Computed values

Crystal, Space group, Method, E_f [eV atom⁻¹]
LiGaGe2N4, I-4, r²SCAN+rVV10, -0.56
Ca₂ThS₃, "C2/m, monoclinic", DFT (r2SCAN), -2.21
BaZn₂Ge₄, "I4/mmm, tetragonal", DFT (PBE), -0.17
CrSeF, "I4/m, tetragonal", DFT (PBE), -1.40
Nb₃CAs₂, "P6₃/mmc, hexagonal", DFT (r2SCAN), -0.78
CuGe₂P₃, "Cc, monoclinic", DFT (r2SCAN), -0.14
MgSb₂Te₄, "R3̄m, rhombohedral", DFT (r2SCAN), -0.37
orthorhombic potassium thioantimonate, -, r²SCAN+rVV10, -1.08